Simulation summary

* Zr₂CN (space group R3m): PET-OMat-S (machine-learned potential) formation energy -0.94 eV/atom
* NaMgPO₄ (sodium magnesium phosphate) (space group Pca2₁): r2SCAN+rVV10 formation energy -2.66 eV/atom
* BaBi₂O₆ (space group P3̄1m): r2SCAN formation energy -1.50 eV/atom
* Y4SiBi3 (space group I4/mmm): r2SCAN formation energy -0.94 eV/atom
* WAl₃ (space group I4/mmm): r2SCAN formation energy -0.12 eV/atom
* Pa₃Ir₃Sb₄ (space group I4̄3d): r2SCAN formation energy -0.90 eV/atom
* NbPbS2 (space group P63/mmc): PBEsol formation energy -0.98 eV/atom
* NaBaAlF₆ (space group F4̄3m): r2SCAN formation energy -3.81 eV/atom
* MnTiI2Cl2 (space group P-3m1): r2SCAN+U+rVV10 formation energy -1.28 eV/atom
* ordered PdTe₁.₂₅Se₀.₇₅ (space group R3): LDA formation energy -0.32 eV/atom
* Ru₃Ag (space group P4/mmm): PBEsol formation energy 0.36 eV/atom
* Ag2VO4 (space group Imma): r2SCAN formation energy -1.35 eV/atom
* KZn₄As₃ (space group R3̄m): r2SCAN formation energy -0.38 eV/atom
* BiTaF₆ (space group C2/m): r2SCAN+rVV10 formation energy -2.96 eV/atom
* defect chalcopyrite CdAl₂Te₄ (space group I4̄): HSE06+D3 formation energy -0.51 eV/atom
* SrIn₂ (space group P6₃/mmc): r2SCAN formation energy -0.63 eV/atom